Simulation summary

Crystal & Space group & Case & Method & Remark & Result \\
\hline
monoclinic Ag2As2S7 & C2/m & at the lattice parameters of Ag2P2S7 & PBEsol & - & D(E) averaged from about 0.4 eV below to about 0.4 eV above E_F 0.539 states/eV per atom \\
monoclinic CoBrF & C2/m & - & r²SCAN+U+rVV10 shifted to the HSE06 gap & - & refractive index for 589 nm light polarised at an angle of 5° to the a-axis 1.88; refractive index at 589 nm approximately along c* 1.90; b-axis refractive index at 589 nm 1.91 \\
MgZnSe2 & R3m & Li on Zn's site, in the growth that favours it most & r²SCAN+rVV10 with HSE06 band edges & further charges may be stable & E_f(q = +1, E_F = E_VBM) 1.61 eV; E_f(q = 0, E_F = E_VBM) 0.99 eV; E_f(q = -1, E_F = E_VBM) 1.57 eV \\
(100)-oriented tetragonal NbRh2Zn surface & I4/mmm & 4.0 Å slab & PBEsol & - & γ_surf 2.4 J/m2 \\
monoclinic CdSnSbP & Cc & for T = 600 K & r²SCAN+rVV10 & - & lattice thermal conductivity κ_L in the a direction 2.7 W/(m K); lattice contribution to the b-axis thermal conductivity 2.6 W/(m K); lattice part of the thermal conductivity along c 2.7 W/(m K) \\
NaCl-type HoAs & - & - & r2SCAN & - & ⟨V_Bader⟩(Ho) 16.3 Å^3; ⟨V_Bader⟩(As) 31.8 Å^3 \\
triclinic K2CaV2O7 & P-1 & - & r²SCAN shifted to the HSE06 gap & - & direct absorption onset at α = 1 μm⁻¹ 5.08 eV; calculated onset energy in excess of the band gap E_g 0.05 eV; direct absorption onset at α = 10 μm⁻¹ 5.34 eV; α_direct at λ = 589 nm 0.00 per μm; ideal solar cell efficiency for a 0.5 μm thick absorber with direct absorption only 0.0 % \\
trigonal Cs3ClBr2 & P-3m1 & - & MS2 & - & calculated lowest direct band-gap energy E_dir 5.031 eV \\
HfCuAu & I4mm & - & r2SCAN & - & log-log slope of magnetic moment versus volume 0.23; bulk modulus (K) 158 GPa \\
orthorhombic Lu2OsB6 & Pbam & - & r2SCAN & - & DOS at E_F 0.071 per eV per atom \\
ludwigite-type Ni2AlO2(BO3) & - & - & r²SCAN+U & - & conduction-band effective mass 9.20 m0 \\
bixbyite Y2O3 & - & complex formed by a vacancy on the Y sublattice and Hf replacing Y & r2SCAN & - & complex binding energy for Hf_Y^{1+} + V_Y^{3-} ⇌ (Hf_Y-V_Y)^{2-} (energy cost of separating the pair) 1.06 eV \\
Ba4O3 & P-43m & +2.4% biaxial strain in the (111) plane & HSE06 & - & calculated bandgap 0.4 eV \\
rhombohedral Rb2TlNiF6 & R-3 & - & r²SCAN+U & - & asymptotic Curie temperature -36 K \\
rhombohedral MgTe & R3m & - & r2SCAN & - & lowest zone-center optical phonon frequency (negative if imaginary) 37.70 cm⁻¹; orientation-averaged phonon thermal conductivity at 300 K 14.64 W/(m K); basal-plane (⊥ c) lattice thermal conductivity at T = 300 K 14.66 W/(m K); lattice thermal conductivity parallel to c (300 K) 14.58 W/(m K); average κ_L at 300 K (isotopically pure) 15.49 W/(m K) \\
trigonal BaAu8Bi3 & P3m1 & - & r2SCAN & - & ρλ along the worst axis 43.2 ×10⁻¹⁶ Ω m² \\